Simulation summary

Crystal & Symmetry & Functional & Result \\
\hline
WRu3 & I4/mmm & DFT (r2SCAN) & resistivity–mean free path product along the worst axis 6.38 ×10⁻¹⁶ Ω m² \\
HgGa4P4Se & R3m & DFT (r2SCAN) & Se-site Vzz 20.3 ×10²¹ V/m²; EFG asymmetry parameter η at the Se site 0.00 \\